Calculated properties

crystal; symmetry; theory; result
Sr5Ga2; C2/c; r2SCAN; "unit cell volume 1138 Å³; number of formula units Z 4; volume per atom 40.63 Å³"
monoclinic InCoGaF6; C2, #5; PET-OMat-S (machine-learned potential); unit cell volume (18 atoms) 299.9 Å³
hexagonal Li6NiPb2; P-62m, #189; PBEsol; unit cell volume (Z = 1) 161.6 Å³
tetragonal Ti4IrPt; P4/mmm, #123; r²SCAN+D3(BJ)-ATM+SOC; "unit cell volume (Z = 1) 92.30 Å³; volume per atom 15.38 Å³"
hexagonal HfV2N3; P-6m2, #187; HSE06; "unit cell volume 112.5 Å³; number of formula units Z 2"
tetragonal U2Co2Au5Ge4; I4/mmm, #139; r2SCAN; "unit cell volume 480.0 Å³; number of formula units Z 2; volume per atom 18.46 Å³"
orthorhombic CuAsS; Pmn21, #31; r2SCAN; unit cell volume (Z = 2) 103.6 Å³
orthorhombic Ag2GeTe3; Cmc21, #36; MACE-MPA-0 (machine-learned potential); "unit cell volume 778.8 Å³; number of formula units Z 4"
Co2FeGa; Fm-3m; r2SCAN; "unit cell volume (Z = 4) 182.1 Å³; volume per atom 11.38 Å³"
trigonal Cd2SnSSe2; P-3m1, #164; r2SCAN; "unit cell volume 140.9 Å³; number of formula units Z 1; volume per atom 23.48 Å³"
In3Cu5O4; C2/m; PBE; "unit cell volume 422.6 Å³; number of atoms in the cell 24"
RhNbO4; P-421m; r2SCAN; "unit cell volume 134.2 Å³; number of atoms in the cell 12"